{"formula": "Zn5SeS4", "sg": "I-4m2", "xc": "HSE", "net magnetic moment [μB/formula unit]": 0.00}
{"formula": "MgB2O4", "sg": "I-4", "xc": "r²SCAN", "magnetic moment [μB per formula unit]": 0.00}
{"formula": "NiPtCoFe", "sg": "R3m", "xc": "r²SCAN", "remark": "another spin order may be lower", "net magnetic moment per formula unit [μB]": 5.89}
{"formula": "SmOAt", "sg": "P4/nmm", "xc": "r²SCAN+rVV10", "remark": "4f moments left out", "magnetic moment [μB per formula unit]": 0.00}
{"formula": "FeTe2 (iron ditelluride)", "sg": "P6_3/mmc", "xc": "revPBE", "remark": "another spin order may be lower", "total spin moment per formula unit [μB]": 1.76}
{"formula": "Co8NbTa2Ti", "sg": "P3m1", "xc": "vdW-DF-C09", "remark": "another spin order may be lower", "total spin moment [μB/formula unit]": 1.02}
{"formula": "Nb2LaBaO6", "sg": "Fm-3m", "xc": "r²SCAN", "total spin moment per formula unit [μB]": 0.00}
{"formula": "Sc2SiO5 (scandium oxyorthosilicate)", "sg": "Pnnm", "xc": "HSEsol", "total spin moment per formula unit [μB]": 0.00}
{"formula": "Fe3GdO6", "sg": "Pnma", "xc": "r²SCAN", "net magnetic moment per formula unit [μB]": 0.00}
{"formula": "Pu2BaRb2O7", "sg": "I4/mmm", "xc": "r²SCAN", "total magnetic moment [μB/formula unit]": 0.00}
{"formula": "Cr8Cu3AgSe16", "sg": "R3m", "xc": "r²SCAN", "magnetic moment [μB/formula unit]": 21.12}
{"formula": "Zn2AgBS4", "sg": "I-42m", "xc": "r²SCANh", "net magnetic moment [μB/formula unit]": 0.00}
{"formula": "Ag2F", "sg": "I4/mmm", "xc": "r²SCAN+rVV10", "magnetic moment [μB/formula unit]": 0.00}
{"formula": "Ba16ZrSn7O32", "sg": "C2/m", "xc": "r²SCANh", "magnetic moment [μB/formula unit]": 0.00}
{"formula": "CoMgPI", "sg": "Pmm2", "xc": "DFT-LDA", "remark": "another spin order may be lower", "total magnetic moment per formula unit [μB]": 2.06}
{"formula": "BaGa2SnS6", "sg": "P1", "xc": "HSEsol", "net moment [μB/formula unit]": 0.00}